Compound  Space group  Theory  Result
InNb₂Ta  Cmmm  DFT (r2SCAN)  unit-cell volume (Z = 2) 150.9 Å³; volume per atom 18.86 Å³
HfGe₂Si₃N₈  C2  MACE-MPA-0 (machine-learned potential)  unit-cell volume (Z = 2) 314.0 Å³